Compound; Symmetry; System; Method; Result
BaRuOF4; Pbcm, no. 57; -; r²SCAN; bulk modulus 61 GPa
sodium rhodium selenide NaRhSe2; R-3m, no. 166; -; LDA; calculated band gap 0.42 eV
Fe3Co4Ge; P4/mmm; double counting: fixed, bands: r2scan, kelvin: 600; r2SCAN+DMFT at 600 K with a fixed double counting; magnetic ions' share of the states at the poorer edge of the gap by DMFT, taken as 0 if there is no gap or a wide band sets it 0.00 %
MgPd2Ag; P4/mmm; -; r²SCAN; "colour CIELAB (L*) 81; colour CIELAB (a*) -1; colour CIELAB (b*) 3; colour CIELAB (C*) 3"